Computed values

Q: What does DFT-r2SCAN give for Ba2FeTaO6 in P4/mmm (remark: not the ground state; doubtful: the k-mesh, or the interpolation on it, may be too coarse)?
A: The total magnetic moment per formula unit is 4.71 μB.

Q: What does DFT-r2SCAN give for Nb3MnGa2C2 in P3m1?
A: The total magnetic moment per formula unit is 2.99 μB.

Q: What does r2SCAN+D4 give for Ti(SCN)2Cl2 in P21/c?
A: The total magnetic moment per formula unit is 0.00 μB.

Q: What does DFT-r2SCAN give for FeIr5 in P4/mmm?
A: The total magnetic moment per formula unit is 0.00 μB.

Q: What does rev-vdW-DF2 give for tetragonal PbTiO3?
A: The total magnetic moment per formula unit is 0.00 μB.

Task: estimate the r2SCANh result for Ta3O7F in Cmmm.
Answer: total magnetic moment per formula unit 0.00 μB

Task: estimate the DFT-r2SCAN result for RbCuCl3 in C2/c.
Answer: total magnetic moment per formula unit 0.00 μB

Task: estimate the DFT-r2SCAN result for Mo2Ni9Zn in P4/mmm.
Answer: total magnetic moment per formula unit 1.97 μB

Q: What does DFT-r2SCAN give for MgMn2N2 in C2/m?
A: The total magnetic moment per formula unit is 0.00 μB.

Task: estimate the revPBE result for PtCoNi6 in P4/mmm (remark: another spin order may be lower).
Answer: total magnetic moment per formula unit 6.37 μB

Q: What does r2SCAN+rVV10 give for α-GaAsO4?
A: The total magnetic moment per formula unit is 0.00 μB.

Q: What does DFT-r2SCAN give for Al7C3N3 in P63mc?
A: The total magnetic moment per formula unit is 0.00 μB.

Q: What does DFT-r2SCAN give for LiInMn4O10 in Pm (remark: another spin order may be lower)?
A: The total magnetic moment per formula unit is 12.0 μB.

Q: What does r2SCAN+rVV10 give for ZrIrBi in F-43m?
A: The total magnetic moment per formula unit is 0.00 μB.

Q: What does r2SCAN+U give for M-type hexaferrite CaFe12O19?
A: The total magnetic moment per formula unit is 20.00 μB.

Q: What does DFT (LDA) give for KFeCl3 in Pnma (remark: other calculations of this phase find no net moment)?
A: The total magnetic moment per formula unit is 4.0 μB.